Simulation summary

| compound | space group | method | result |
|---|---|---|---|
| Zr<sub>4</sub>RuAlC<sub>2</sub> | P-6m2 | PBEsol | cell volume 128.4 Å³; number of formula units Z 1 |
| Ca<sub>3</sub>MgS<sub>4</sub> | Pm-3m | r2SCAN+rVV10 | cell volume (Z = 1) 172.8 Å³; volume per atom 21.60 Å³ |